Computed values

Formula; Space group; Theory; Result
MgCdZn2S4; Cm; optPBE-vdW; "conventional cell volume 359.4 Å³; number of formula units Z 2"
PrLuTe3; Cmcm; PBE; "conventional cell volume (20 atoms) 656.0 Å³; volume per atom 32.80 Å³"
BiMn2ScO6; R3; LDA+U; conventional cell volume (hexagonal axes, Z = 3) 337.6 Å³
Ti2WSi6; C222; r2SCAN; "conventional cell volume (Z = 2) 246.4 Å³; volume per atom 13.69 Å³"
Cs3RbAu2P2; Pm; r2SCAN; conventional cell volume (8 atoms) 274.7 Å³
geikielite (MgTiO3); R-3; PET-MAD-S 1.6 (machine-learned potential); conventional cell volume (hexagonal axes, 30 atoms) 306.7 Å³
UCuGe; P-6m2; r2SCAN; "conventional cell volume 59.61 Å³; number of atoms in the cell 3"
Dy3Se2; R-3m; r2SCAN+rVV10; conventional cell volume (hexagonal axes, 15 atoms) 386.2 Å³
Zr2CoPd3Ge3; Amm2; HSE06; "conventional cell volume 286.8 Å³; number of formula units Z 2"
RbKPtTe2; Imm2; SOGGA11; "conventional cell volume (Z = 2) 401.2 Å³; volume per atom 40.12 Å³"
C24H16S2; P2_1/c; rVV10; "conventional cell volume 807.5 Å³; number of formula units Z 2"
CrTcF6; P4/m; r2SCAN+U; "conventional cell volume (8 atoms) 112.2 Å³; volume per atom 14.02 Å³"